First-principles data

Calculations on BiNaOTe [P4/nmm] with r2SCAN yield a lowest optical phonon at the zone centre (negative if imaginary) of -42.85 cm⁻¹.
Calculations on Ca2KRbSb2 [P4mm] with PET-OMat-S (machine-learned potential) yield a lowest optical phonon at the zone centre (negative if imaginary) of 46.48 cm⁻¹, a mean lattice thermal conductivity at 300 K of 0.904 W/(m K), a lattice thermal conductivity across the c axis at 300 K of 1.113 W/(m K), a lattice thermal conductivity along the c axis at 300 K of 0.484 W/(m K) and a mean lattice thermal conductivity at 300 K with a single isotope of each element of 0.915 W/(m K).
Calculations on Au3Zn [P4/mmm] with PBEsol yield a lowest optical phonon at the zone centre (negative if imaginary) of 59.27 cm⁻¹, a resistivity from phonons at 300 K (in the basal plane) of 5.440 μΩ cm, a resistivity from phonons at 300 K (along c) of 6.107 μΩ cm, an electron-phonon coupling constant λ of 0.335 and an electrons' mean free path at 300 K of 16.32 nm.
With HSE06, we obtain for CSiTi2 [P6_3/mmc] a lowest optical phonon at the zone centre (negative if imaginary) of 123.5 cm⁻¹.
Calculations on In4AlP4As [Imm2] (+3% biaxial strain in the (010) plane, other dimensions held) with r2SCAN yield a lowest optical phonon at the zone centre (negative if imaginary) of 52.96 cm⁻¹.
Calculations on BeGeP2 [I-42d] with PET-OMat-S (machine-learned potential) yield a lowest optical phonon at the zone centre (negative if imaginary) of 135.7 cm⁻¹, a mean lattice thermal conductivity at 300 K of 58.38 W/(m K), a lattice thermal conductivity across the c axis at 300 K of 59.21 W/(m K), a lattice thermal conductivity along the c axis at 300 K of 56.71 W/(m K) and a mean lattice thermal conductivity at 300 K with a single isotope of each element of 69.11 W/(m K).
Calculations on Hg2Al [Cmmm] with LDA yield a lowest optical phonon at the zone centre (negative if imaginary) of -57.50 cm⁻¹.
With LDA, we obtain for titanium ditelluride [Fd-3m] a lowest optical phonon at the zone centre (negative if imaginary) of 77.90 cm⁻¹.
With MACE-MPA-0 (machine-learned potential), we obtain for Be2Pb3S5 [I4/mmm] (remark: doubtful: it relaxed to a cell whose proportions differ from the given one's by over 8%) a lowest optical phonon at the zone centre (negative if imaginary) of -357.7 cm⁻¹.
With WC, we obtain for PdSnTe2 [R-3m] a lowest optical phonon at the zone centre (negative if imaginary) of 87.07 cm⁻¹.
With r2SCAN, we obtain for IrPtRhTi [Pmmm] (under uniaxial strain of -3% in the [100] direction) a lowest optical phonon at the zone centre (negative if imaginary) of 118.2 cm⁻¹.
With optB88-vdW, we obtain for KMg4Sb3 [R-3m] a lowest optical phonon at the zone centre (negative if imaginary) of 49.15 cm⁻¹.
With PBEsol, we obtain for Hf2IrO8V [Cmm2] a lowest optical phonon at the zone centre (negative if imaginary) of 72.54 cm⁻¹.
With PET-MAD-S 1.6 (machine-learned potential), we obtain for GaSc4Zn3 [R-3m] a lowest optical phonon at the zone centre (negative if imaginary) of 90.44 cm⁻¹.
Calculations on LuScGe2O7 [C2] (on the lattice of LaScGe2O7) with r2SCAN yield a lowest optical phonon at the zone centre (negative if imaginary) of 77.81 cm⁻¹.
With PBEsol, we obtain for calcium pyrotantalate [Fd-3m] (under uniaxial strain of -4.5% in the [111] direction) a lowest optical phonon at the zone centre (negative if imaginary) of 25.80 cm⁻¹, a mean electronic relative permittivity of 4.970, a long-wavelength refractive index (mean over directions) of 2.229 and a birefringence (extraordinary less ordinary index) of -0.029.
Calculations on As6GeHf4Pb [I-42m] with PET-OMat-S (machine-learned potential) yield a lowest optical phonon at the zone centre (negative if imaginary) of 55.90 cm⁻¹.
With LDA, we obtain for AsAu [Cmcm] a lowest optical phonon at the zone centre (negative if imaginary) of 61.18 cm⁻¹.
Calculations on GeO6Pt2 [C2/m] with r2SCAN+rVV10 yield a lowest optical phonon at the zone centre (negative if imaginary) of 110.0 cm⁻¹.
With r2SCAN, we obtain for Al4SbP3 [P21] (on the lattice of Al4SbAs3) a lowest optical phonon at the zone centre (negative if imaginary) of 88.41 cm⁻¹.
With HSE03, we obtain for Co2CuNb [Fm-3m] (remark: doubtful: a missing or small moment may come from starting with too little spin, or none) a lowest optical phonon at the zone centre (negative if imaginary) of 210.2 cm⁻¹.
Calculations on Ta3Pd [Pm-3n] with HSE06 yield a lowest optical phonon at the zone centre (negative if imaginary) of 69.84 cm⁻¹.
Calculations on CoHfMoZr [P4mm] with r2SCAN yield a lowest optical phonon at the zone centre (negative if imaginary) of 94.44 cm⁻¹.
With PET-MAD-S 1.6 (machine-learned potential), we obtain for MoSiTa [Ima2] a lowest optical phonon at the zone centre (negative if imaginary) of 124.1 cm⁻¹.